First-principles data

the free ion's multiplets gives Tm4Ni2InGe4 [C2/m] a theoretical free-ion effective moment per f ion at 300 K of 7.6 μ_B.
the free ion's multiplets gives SrEuSe$_{2}$ [I4$_{1}$/amd] a theoretical free-ion effective moment per f ion at 300 K of 7.9 μ_B.